{"formula": "In3Al3N5Sb", "sg": "Cm", "xc": "PET-OMAD-S (machine-learned potential)", "cell volume (24 atoms) [Å³]": 358.4}
{"formula": "Hf2TiSiGe", "sg": "Pmc2_1", "xc": "optB88-vdW", "cell volume V (Z = 2) [Å³]": 177.8}
{"formula": "Y4P3Se", "sg": "I4/mmm", "xc": "r2SCAN", "conventional cell volume [Å³]": 369.4, "number of formula units Z": 2}
{"formula": "YbRu2Ge2", "sg": "I4/mmm", "xc": "PBEsol", "cell volume V [Å³]": 173.6, "number of formula units Z": 2, "volume per atom [Å³]": 17.36}
{"formula": "ordered CdIn1.5Al0.5O4", "sg": "R-3m", "xc": "MACE-MPA-0 (machine-learned potential)", "unit cell volume (hexagonal axes, 42 atoms) [Å³]": 566.5}
{"formula": "Ba2VSe4", "sg": "P2_1/m", "xc": "r2SCAN", "volume of the conventional unit cell [Å³]": 434.1, "number of atoms in the cell": 14}
{"formula": "Cd2CrPO6", "sg": "Cmcm", "xc": "PBE+U", "unit cell volume [Å³]": 611.2, "number of atoms in the cell": 40, "volume per atom [Å³]": 15.28}
{"formula": "CsCu3TiSe4", "sg": "P21/m", "xc": "r2SCAN", "volume of the conventional unit cell (18 atoms) [Å³]": 449.6}